DFT results

At the DFT (r2SCAN) level, ZrAu (P4/nmm) shows a states at the Fermi level of 0.52 per eV per atom. According to DFT (r2SCAN), V6Cr5Ni (Immm) has a states at the Fermi level of 0.77 per eV per atom. At the DFT (r2SCAN) level, TiVB4 (Immm) shows a states at the Fermi level of 0.29 per eV per atom. At the DFT (r2SCAN) level, ScCu5Sn2 (P4/mmm) shows a states at the Fermi level of 0.32 per eV per atom. According to DFT (r2SCAN), Ba2MgZn3Sn4 (P-4m2) has a states at the Fermi level of 0.23 per eV per atom. According to DFT (r2SCAN), Mg2Ru5GaP2 (P4/mbm) has a states at the Fermi level of 0.55 per eV per atom. At the r2SCAN+rVV10 level, Zr2SbSe2 (R-3m) shows a states at the Fermi level of 0.54 per eV per atom. At the r2SCAN+rVV10 level, KTl2RuBr8 (P2/m) shows a states at the Fermi level of 0.58 per eV per atom. At the DFT (r2SCAN) level, Ti4VRu3 (Pmmm) shows a states at the Fermi level of 0.46 per eV per atom. According to DFT (r2SCAN), HfFeAl2 (Pnma) has a states at the Fermi level of 0.42 per eV per atom. At the r2SCAN+rVV10 level, Bi2SbTe (R-3m) shows a states at the Fermi level of 0.73 per eV per atom. At the DFT (r2SCAN) level, V2Al5 (P4/mbm) shows a states at the Fermi level of 0.30 per eV per atom. According to DFT (r2SCAN), ScPdAg (Cmcm) has a states at the Fermi level of 0.51 per eV per atom. At the DFT (r2SCAN) level, NaSrZn2F8 (I-4) shows a states at the Fermi level of 0.67 per eV per atom. At the r2SCAN+rVV10 level, Na2Pa2ZrSe6 (C2/m) shows a states at the Fermi level of 0.54 per eV per atom. At the DFT (r2SCAN) level, Nb3MnGa2C2 (P3m1) shows a states at the Fermi level of 0.36 per eV per atom.